[DFT-r2SCAN] Sc3ON in R-3: unit cell volume (hexagonal axes) = 412.2 Å³, number of formula units Z = 6
[r2SCAN+U+rVV10] monoclinic potassium tetrachlorochromate(II) in #14: unit cell volume (Z = 2) = 376.2 Å³
[DFT (LDA)] hexagonal zinc oxide in #186: unit cell volume = 92.06 Å³, number of formula units Z = 4
[DFT-r2SCAN] tetragonal Ga2CuAsS2 in #119: unit cell volume (12 atoms) = 239.6 Å³